First-principles data

| compound | space group | method | temperature coefficient of the phonon-limited resistivity at 300 K (r2SCAN, with any spin-orbit correction) [% per K] |
|---|---|---|---|
| Ru4TaSc3 | I4/mmm | Ziman's formula (on r2SCAN's electron-phonon coupling, with PBEsol's spin-orbit correction) | 0.370 |